DFT results

r2SCAN predicts that CaPd$_3$C in Pm$\bar{3}$m, No. 221 has a volume of the conventional unit cell (Z = 1) of 76.55 Å³ and a volume per atom of 15.31 Å³.